First-principles data

r²SCAN gives La3Zn4Ga4 (Immm) a net magnetic moment of 0.00 μB per formula unit.